Simulation summary

[r2SCAN+rVV10] triclinic Mg1 O8 Ru2 (P1, No. 1): phonon entropy at 50 K = 44 J/(mol K), phonon entropy at 100 K = 99 J/(mol K), phonon entropy at 200 K = 196 J/(mol K), phonon entropy at 298 K = 271 J/(mol K), phonon entropy at 600 K = 430 J/(mol K), phonon entropy at 1000 K = 561 J/(mol K)
[DFT-r2SCAN] spinel hafnium(IV) nitride (Hf3N4): phonon entropy at 50 K = 11.9 J/(mol K), phonon entropy at 100 K = 41.3 J/(mol K), phonon entropy at 200 K = 97.3 J/(mol K), phonon entropy at 298 K = 144.9 J/(mol K), phonon entropy at 600 K = 249.2 J/(mol K), phonon entropy at 1000 K = 333.9 J/(mol K)
[DFT-r2SCAN] CsPb (I41/acd): phonon entropy at 50 K = 40.8 J/(mol K), phonon entropy at 100 K = 71.4 J/(mol K), phonon entropy at 200 K = 104.8 J/(mol K), phonon entropy at 298 K = 124.6 J/(mol K), phonon entropy at 600 K = 159.4 J/(mol K), phonon entropy at 1000 K = 184.8 J/(mol K)
[DFT-r2SCAN] triclinic Al2 Fe1 S1 Se3 (P1, No. 1): phonon entropy at 50 K = 25.2 J/(mol K), phonon entropy at 100 K = 72.8 J/(mol K), phonon entropy at 200 K = 154.7 J/(mol K), phonon entropy at 298 K = 214.2 J/(mol K), phonon entropy at 600 K = 329.0 J/(mol K), phonon entropy at 1000 K = 416.5 J/(mol K)
[DFT-r2SCAN] BaMg2Si2 (I4/mmm): phonon entropy at 50 K = 12.5 J/(mol K), phonon entropy at 100 K = 44.5 J/(mol K), phonon entropy at 200 K = 105.5 J/(mol K), phonon entropy at 298 K = 149.5 J/(mol K), phonon entropy at 600 K = 232.5 J/(mol K), phonon entropy at 1000 K = 295.5 J/(mol K)
[r2SCAN+U] triclinic Mg2 O6 Sn1 V1 (P1, No. 1): phonon entropy at 50 K = 4 J/(mol K), phonon entropy at 100 K = 25 J/(mol K), phonon entropy at 200 K = 91 J/(mol K), phonon entropy at 298 K = 156 J/(mol K), phonon entropy at 600 K = 303 J/(mol K), phonon entropy at 1000 K = 424 J/(mol K)
[DFT-r2SCAN] wurtzite zinc selenide (ZnSe): phonon entropy at 50 K = 9.2 J/(mol K), phonon entropy at 100 K = 26.4 J/(mol K), phonon entropy at 200 K = 53.8 J/(mol K), phonon entropy at 298 K = 72.2 J/(mol K), phonon entropy at 600 K = 106.0 J/(mol K), phonon entropy at 1000 K = 131.4 J/(mol K); vs experiment: ZnSe (α, F-43m): standard entropy = 71.94 J/(mol K) (298.15 K)
[DFT-r2SCAN] orthorhombic Ba1 Bi1 I1 O2 (Cmcm, No. 63): phonon entropy at 50 K = 32.5 J/(mol K), phonon entropy at 100 K = 75.0 J/(mol K), phonon entropy at 200 K = 136.5 J/(mol K), phonon entropy at 298 K = 179.0 J/(mol K), phonon entropy at 600 K = 261.0 J/(mol K), phonon entropy at 1000 K = 323.5 J/(mol K)
[DFT-r2SCAN] triclinic Ga1 S3 Sr1 (P-1, No. 2): phonon entropy at 50 K = 20.5 J/(mol K), phonon entropy at 100 K = 57.5 J/(mol K), phonon entropy at 200 K = 119.0 J/(mol K), phonon entropy at 298 K = 162.5 J/(mol K), phonon entropy at 600 K = 245.5 J/(mol K), phonon entropy at 1000 K = 308.0 J/(mol K)
[r2SCAN+U] SrCeI4 (C2/c): phonon entropy at 50 K = 69.0 J/(mol K), phonon entropy at 100 K = 151.8 J/(mol K), phonon entropy at 200 K = 249.0 J/(mol K), phonon entropy at 298 K = 307.8 J/(mol K), phonon entropy at 600 K = 411.6 J/(mol K), phonon entropy at 1000 K = 487.8 J/(mol K)
[DFT-r2SCAN] rhombohedral Re6 S11 Sr2 (R-3c, No. 167): phonon entropy at 50 K = 55 J/(mol K), phonon entropy at 100 K = 156 J/(mol K), phonon entropy at 200 K = 361 J/(mol K), phonon entropy at 298 K = 519 J/(mol K), phonon entropy at 600 K = 828 J/(mol K), phonon entropy at 1000 K = 1066 J/(mol K)
[r2SCAN+rVV10] Te (R-3): phonon entropy at 50 K = 10.9 J/(mol K), phonon entropy at 100 K = 23.9 J/(mol K), phonon entropy at 200 K = 39.8 J/(mol K), phonon entropy at 298 K = 49.5 J/(mol K), phonon entropy at 600 K = 66.8 J/(mol K), phonon entropy at 1000 K = 79.5 J/(mol K); vs experiment: Te (trigonal, P3121): standard entropy = 49.7 J/(mol K) (298 K)
[DFT-r2SCAN] Sm3Ga5O12 (Ia-3d): phonon entropy at 50 K = 20 J/(mol K), phonon entropy at 100 K = 86 J/(mol K), phonon entropy at 200 K = 242 J/(mol K), phonon entropy at 298 K = 380 J/(mol K), phonon entropy at 600 K = 682 J/(mol K), phonon entropy at 1000 K = 924 J/(mol K)
[DFT-r2SCAN] tetragonal Cu1 Ge1 Mn2 S4 (I-42m, No. 121): phonon entropy at 50 K = 33.6 J/(mol K), phonon entropy at 100 K = 92.0 J/(mol K), phonon entropy at 200 K = 192.0 J/(mol K), phonon entropy at 298 K = 262.4 J/(mol K), phonon entropy at 600 K = 396.0 J/(mol K), phonon entropy at 1000 K = 496.8 J/(mol K)
[DFT-r2SCAN] cubic Y2(CO3)3 (yttrium carbonate) (I213, No. 199): phonon entropy at 50 K = 20 J/(mol K), phonon entropy at 100 K = 73 J/(mol K), phonon entropy at 200 K = 172 J/(mol K), phonon entropy at 298 K = 251 J/(mol K), phonon entropy at 600 K = 424 J/(mol K), phonon entropy at 1000 K = 580 J/(mol K)
[DFT-r2SCAN] Na2CoS2 (Ibam): phonon entropy at 50 K = 16.0 J/(mol K), phonon entropy at 100 K = 53.5 J/(mol K), phonon entropy at 200 K = 118.0 J/(mol K), phonon entropy at 298 K = 163.0 J/(mol K), phonon entropy at 600 K = 247.0 J/(mol K), phonon entropy at 1000 K = 310.0 J/(mol K)